PBEsol run on Al7Zr11 [P-31m] finished: magnetic moment = 0.00 μB/formula unit
HSE06 run on RaZrO3 [Pm-3m] finished: magnetic moment = 0.00 μB/formula unit
r2SCAN run on F6Mg2Sn [P-31m] finished: magnetic moment = 0.00 μB/formula unit
HSEsol run on Cd15S8Se16SrZn8 [P1] finished: magnetic moment = 0.00 μB/formula unit
r2SCAN run on Cr2K2O8Sr [R-3m] finished: magnetic moment = 0.00 μB/formula unit
r2SCAN run on BiMg2O4 [C2/m] finished: magnetic moment = 0.00 μB/formula unit
PBEsol run on TiVP2 [Imm2] (remark: doubtful: the smearing may have much effect on the result) finished: magnetic moment = 0.00 μB/formula unit
PBE run on Co3Mo [Pm-3m] (remark: another spin order may be lower) finished: magnetic moment = 0.71 μB/formula unit
HSE06 run on LaO4Y [Cm] finished: magnetic moment = 0.00 μB/formula unit
r2SCAN+rVV10 run on Na2CoScO4 [P2/m] finished: magnetic moment = 0.00 μB/formula unit
r2SCAN+U run on Cr5La4O15Sr [C2/m] finished: magnetic moment = 0.00 μB/formula unit
r2SCAN+rVV10 run on δ-YH2 [Fm-3m] finished: magnetic moment = 0.00 μB/formula unit